First-principles data

* Y2CuGe3 (Fmmm): r2SCAN σ_abs/V for a small spherical nanoparticle in water at λ = 400–700 nm 14 μm²/μm³, σ_abs/V for a small spherical nanoparticle in water at λ = 700–1350 nm 3.9 μm²/μm³
* In3RhLa3Ge2 (P-62m): r2SCAN σ_abs/V for a small spherical nanoparticle in water at λ = 400–700 nm 11 μm²/μm³, σ_abs/V for a small spherical nanoparticle in water at λ = 700–1350 nm 3.4 μm²/μm³
* AuCu3 (P6_3/mmc): r2SCAN σ_abs/V for a small spherical nanoparticle in water at λ = 400–700 nm 23 μm²/μm³, σ_abs/V for a small spherical nanoparticle in water at λ = 700–1350 nm 3.1 μm²/μm³
* CaMg2In2 (I4/mmm): r2SCAN σ_abs/V for a small spherical nanoparticle in water at λ = 400–700 nm 18 μm²/μm³, σ_abs/V for a small spherical nanoparticle in water at λ = 700–1350 nm 5.4 μm²/μm³